Simulation summary

r2SCAN+rVV10 predicts that R-3c Ga2O3(0001) on P4/mmm TiAl(101) (remark: carriers leaked into the film; an idealized interface; this method failed its lab check) has an inverse areal capacitance of the interface with ions held fixed of -0.6 m²/F and a ΔEOT (frozen ions) of -0.2 Å.